First-principles data

DFT (r2SCAN) gives the (311) face of ZrSn2 (space group #70) a work function of 4.16 eV.
DFT (r2SCAN) gives the (11-22) face of Ti5Si3N (space group #193) a work function of 3.80 eV.